Computed values

rhombohedral Pd₈Ca₃Sb (space group R3m) | r2SCAN meta-GGA | Re(ε) at 633 nm: -4.7 | ε″(633 nm): 18
cubic ZnMgBa₂ (space group Fm3̄m) | r2SCAN meta-GGA | Re(ε) at 633 nm: -2.4 | ε″(633 nm): 14